First-principles data

Cs2NaIrH6 (space group P-3m1) / r2SCAN / C11: 25.9 GPa / C12: 9.5 GPa / C13: -2.0 GPa / C33: 48.7 GPa / C44: 3.2 GPa / C14: 0.2 GPa
NdCuSi (space group P63/mmc) / r2SCAN / modulus of elasticity in shear: 52.2 GPa / elastic modulus (E): 132 GPa / Poisson ratio: 0.27 / D_calc: 6.43 g cm⁻³ / bulk modulus: 92.7 GPa / universal anisotropic index: 0.69